r2SCAN run on CaLa₄Zn₅ in P4/mmm finished: interband ε2 (3 eV) = 7.1, interband ε2 (5 eV) = 5.1